DFT results

LiYAuAl in #216 by r2SCAN => mean κ$_{lat}$ (T = 300 K) 3.798 W/(m·K), κ$_{l}$,avg (300 K, no isotope scattering) 3.815 W/(m·K)
Na$_{2}$Mg$_{2}$AsBi in #99 by PBEsol => mean κ$_{lat}$ (T = 300 K) 1.244 W/(m·K), lattice thermal conductivity perpendicular to the c axis at room temperature 1.435 W/(m·K), κ$_{L}$ along the c axis at room temperature 0.860 W/(m·K), κ$_{l}$,avg (300 K, no isotope scattering) 1.260 W/(m·K)
ordered Ga$_{0.125}$Al$_{0.875}$N in #65, (001) plane strained biaxially by +1% by PET-OMat-S (machine-learned potential) => mean κ$_{lat}$ (T = 300 K) 20.74 W/(m·K), κ$_{l}$,avg (300 K, no isotope scattering) 20.81 W/(m·K)
ordered MgSe$_{0.5}$Te$_{0.5}$ in #156, under +6.75% shear between [0001] and [1$\bar{1}$00] by PET-MAD-S 1.6 (machine-learned potential) => mean κ$_{lat}$ (T = 300 K) 11.26 W/(m·K), lattice thermal conductivity perpendicular to the c axis at room temperature 11.80 W/(m·K), κ$_{L}$ along the c axis at room temperature 10.18 W/(m·K), κ$_{l}$,avg (300 K, no isotope scattering) 11.92 W/(m·K)